DFT results

Formula	Symmetry	Functional	Transverse speed of sound in a polycrystal [km/s]	Elastic Debye temperature [K]
rhombohedral Ba₂SrH₃O₃Br₃	#146	MACE-MPA-0 (machine-learned potential)	1.430	171.0